DFT results

HSE06 run on orthorhombic O3RuY (Pnma, orthorhombic), +2.4% biaxial strain in the (010) plane finished: volume = 12 Å³ per atom
r²SCAN run on tetragonal ordered Sn0.25Ge0.5Si0.25 (I-42d, tetragonal), at 300 K finished: lattice thermal conductivity (a) = 30 W/(m K), lattice thermal conductivity (b) = 30 W/(m K), lattice thermal conductivity (c) = 26 W/(m K)
r²SCAN+rVV10 run on hexagonal BaBiLi (P6_3/mmc, hexagonal), at 300 K finished: lattice thermal conductivity = 3.2 W/(m K), isotopically pure lattice thermal conductivity = 3.2 W/(m K), lattice thermal conductivity in 100 nm grains = 2.3 W/(m K), lattice thermal diffusivity = 2.7 mm²/s, isochoric heat capacity = 1.19 MJ/(m³ K), heat capacity weighted anharmonic linewidth percent of frequency = 0.90
r²SCAN run on Ca2Os2O7 (Fd-3m) finished: mean Bader charge (Ca) = 1.60 e, mean Bader charge (Os) = 2.41 e, mean Bader charge (O) = -1.14 e
r²SCAN+rVV10 run on COS (R3m) finished: distance to the next valence band = 0.34 eV
r²SCAN run on trigonal CuNiSb2 (P-3m1, trigonal) finished: energy of formation = -0.1 eV per atom
r²SCAN+rVV10 run on triclinic C12H13NO5 (P-1, triclinic) finished: electrons per atom (filled shells, N 2p) = 3.5, band centre from the valence band top (filled shells, N 2p) = -7.01 eV
r²SCAN+rVV10 with HSE06 band edges run on monoclinic GeO4Pd (C2/m, monoclinic), native O interstitial finished: transition level below conduction band (+2/+1) = 2.70 eV, transition level above valence band (+1/0) = 1.14 eV, transition level below conduction band (+1/0) = 1.97 eV
r²SCAN run on monoclinic AsPd8Sb2 (C2/m, monoclinic), 121Sb Mössbauer spectrum finished: isomer shift against InSb (Sb) = 1.77 mm/s, quadrupole coupling (Sb) = -1.54 mm/s, field gradient Vzz (Sb) = 3.52 ×10²¹ V/m², field gradient's asymmetry (Sb) = 0.14
HSE06 run on monoclinic AlCr2O8Tl (C2/m, monoclinic) finished: theoretical band gap = 3.5 eV
r²SCAN+U run on trigonal IrNiO6Te (P-31c, trigonal) finished: rms displacement along one axis at 0 K (Ni) = 0.041 Å, rms displacement along one axis at 0 K (Ir) = 0.026 Å, rms displacement along one axis at 0 K (Te) = 0.029 Å, rms displacement along one axis at 0 K (O) = 0.053 Å
r²SCAN run on tetragonal Mg2Pt9Ru (P4/mmm, tetragonal) finished: mean Bader basin volume (Mg) = 4.9 Å³, mean Bader basin volume (Ru) = 13.2 Å³, mean Bader basin volume (Pt) = 17.6 Å³
r²SCAN run on tetragonal Al7AuSr2 (P-4m2, tetragonal) finished: permittivity at 633 nm (ε1) = 2.8, permittivity at 633 nm (ε2) = 29
r²SCAN+rVV10 run on tetragonal PuSbSn2 (P4/mmm, tetragonal) finished: colour CIELAB (L*) = 86, colour CIELAB (a*) = 0.00, colour CIELAB (b*) = 6, colour CIELAB (C*) = 6
r²SCAN run on orthorhombic CuFe2Sn2 (Pmma, orthorhombic) finished: energy of formation = 0.1 eV per atom
optB86b-vdW run on triclinic As3B4InPSb (P1, triclinic) finished: hole mass (harmonic mean over directions) = 0.237 m_e
strained cells' levels (r²SCAN, without spin-orbit coupling) run on orthorhombic Se2TeY2 (Immm, orthorhombic) finished: holes' deformation potential = 1.9 eV
PBEsol run on In2Ga2S2TeSe (Pm) finished: mean distance from Te to its 3 nearest neighbours = 2.706 Å
HSE06 run on monoclinic Fe3Ni6Pd (P2_1/m, monoclinic) (remark: doubtful: it includes the strain energy of another functional's geometry) finished: energy of formation = -0.1 eV per atom
r²SCAN+rVV10 run on K2TlGdI6 (P21/c) finished: volume = 42 Å³ per atom
r²SCAN run on hexagonal As2CaCuY (P6_3mc, hexagonal) finished: bulk modulus = 72 GPa
r²SCAN with HSE06 band edges run on crystalline Mo3Ir on amorphous Al2O3 with 7 O/nm² between them (remark: a learned potential made the glass; doubtful) finished: hole barrier = 3.293 eV
r²SCAN run on triclinic double perovskite MgMoO6Sr2 finished: lowest optical phonon at the zone centre (negative if imaginary) = 33.52 cm⁻¹
HSE06 run on rhombohedral LuN2Ti (R-3m, rhombohedral) finished: lowest optical phonon at the zone centre (negative if imaginary) = 166.7 cm⁻¹